Task: estimate the DFT-r2SCAN result for HfZr2C3 (P-3m1).
Answer: unit-cell volume 77.28 Å³, number of atoms in the cell 6 and volume per atom 12.88 Å³

Q: What does DFT-r2SCAN give for trigonal barium strontium antimonide Ba₂SrSb₂ (P-3m1)?
A: The volume of the conventional unit cell is 215.4 Å³ and the number of atoms in the cell is 5.

Q: What does r2SCAN+U+rVV10 give for monoclinic CrBF₄Cl (C2/m)?
A: The unit cell volume (Z = 4) is 413.8 Å³.

Q: What does DFT (LDA) give for monoclinic GaAl₅As₂Sb₄ (C2) (remark: doubtful)?
A: The cell volume (Z = 2) is 629.1 Å³.

Q: What does PET-OMat-S+D3(BJ) (machine-learned potential) give for Hf2Sn3S4Se6 (P3m1)?
A: The unit cell volume (15 atoms) is 360.3 Å³ and the volume per atom is 24.02 Å³.

Q: What does DFT-r2SCAN give for monoclinic Rh-Pt compound RhPt (C2/m)?
A: The volume of the conventional unit cell (8 atoms) is 116.0 Å³ and the volume per atom is 14.50 Å³.

Q: What does PET-OMat-S (machine-learned potential) give for rhombohedral scandium carbide Sc₄C₃ (R-3m)?
A: The cell volume (hexagonal axes, Z = 3) is 338.1 Å³ and the volume per atom is 16.10 Å³.

Q: What does DFT-r2SCAN give for hexagonal molybdenum phosphide (P6₃/mmc)?
A: The unit cell volume (4 atoms) is 57.78 Å³ and the volume per atom is 14.45 Å³.

Task: estimate the DFT-r2SCAN result for trigonal Zr₄CSb₂N (P-3m1).
Answer: unit-cell volume (Z = 1) 142.2 Å³

Q: What does PET-OMAD-S (machine-learned potential) give for AgCd2AlSe4 (I-42m)?
A: The unit cell volume is 416.9 Å³ and the number of formula units Z is 2.

Task: estimate the CHGNet 0.3.0 (machine-learned potential) result for zinc-blende cadmium selenide.
Answer: unit cell volume (Z = 4) 239.0 Å³

Task: estimate the r2SCAN+rVV10 result for orthorhombic cesium platinum neptunium sulfide Cs₂Pt₃NpS₆ (Fmmm).
Answer: unit cell volume (96 atoms) 2476 Å³ and volume per atom 25.79 Å³

Task: estimate the DFT-r2SCAN result for monoclinic hafnium tantalum tungsten carbide HfTaW₂C₄ (C2/m).
Answer: unit-cell volume 176.8 Å³ and number of atoms in the cell 16

Task: estimate the PBE+D3 result for rock-salt praseodymium arsenide.
Answer: volume of the unit cell (8 atoms) 218.1 Å³ and volume per atom 27.26 Å³

Task: estimate the DFT-r2SCAN result for orthorhombic tantalum tungsten nitride TaW₂N₅ (Pbca).
Answer: unit cell volume 675.8 Å³ and number of atoms in the cell 64

Q: What does DFT-r2SCAN give for TiWC (I-4m2)?
A: The cell volume is 154.2 Å³ and the number of atoms in the cell is 12.

Q: What does SCAN give for monoclinic scandium zinc tin silicide Sc₆Zn₆Sn₂Si (C2/m)?
A: The unit cell volume (30 atoms) is 548.5 Å³.

Task: estimate the DFT-PBEsol result for Ti3MoCu2 (P4/mmm).
Answer: cell volume V 86.80 Å³, number of atoms in the cell 6 and volume per atom 14.47 Å³

Task: estimate the DFT-PBE result for ScB2N3 (P3m1).
Answer: unit cell volume (12 atoms) 101.8 Å³ and volume per atom 8.486 Å³

Task: estimate the r2SCAN+D3(BJ) result for tetragonal Bi₂Na₂O₂SSe (P4mm).
Answer: conventional cell volume 150.4 Å³ and number of formula units Z 1

Q: What does rev-vdW-DF2 give for orthorhombic vanadium(III) oxychloride (Pmmn)?
A: The unit cell volume (Z = 2) is 96.78 Å³ and the volume per atom is 16.13 Å³.

Task: estimate the DFT-r2SCAN result for Cu17Mg7O24 (Pmm2).
Answer: unit cell volume 478.6 Å³, number of formula units Z 1 and volume per atom 9.970 Å³

Q: What does r2SCAN+rVV10 give for monoclinic GaSO₄F (C2/c)?
A: The unit-cell volume is 318.4 Å³ and the number of atoms in the cell is 28.

Task: estimate the HSE12s result for orthorhombic Mo-Pt-Pd compound Mo₂PtPd₃ (Pmm2).
Answer: unit cell volume 87.58 Å³ and number of formula units Z 1

Task: estimate the r2SCAN+rVV10 result for orthorhombic lead selenide (Cmcm).
Answer: unit-cell volume (8 atoms) 228.4 Å³

Task: estimate the SevenNet-0 (machine-learned potential) result for trigonal cesium potassium bismuth fluoride CsKBiF₆ (P3m1).
Answer: conventional cell volume (9 atoms) 184.0 Å³ and volume per atom 20.44 Å³

Q: What does SevenNet-0+D3(BJ) (machine-learned potential) give for cubic tribarium silicate (P-43m)?
A: The unit cell volume (Z = 1) is 167.7 Å³ and the volume per atom is 18.63 Å³.

Q: What does r2SCAN+rVV10 give for monoclinic C₁₄H₁₅BrN₂O₄ (P2₁)?
A: The cell volume (Z = 2) is 719.3 Å³.

Q: What does DFT-PBE give for tetragonal sodium bismuth oxide Na₃BiO₄ (I-42m)?
A: The volume of the unit cell is 282.2 Å³ and the number of formula units Z is 2.

Task: estimate the DFT-r2SCAN result for orthorhombic titanium nitride Ti₃N₂ (Fddd).
Answer: conventional cell volume (Z = 16) 900.8 Å³

Q: What does DFT-PBEsol give for Ga3AlSb2As2 (Amm2)?
A: The unit cell volume is 412.4 Å³ and the number of formula units Z is 2.

Task: estimate the DFT-r2SCAN result for alpha-magnesium hydride (P4₂/mnm).
Answer: volume of the unit cell (Z = 2) 60.24 Å³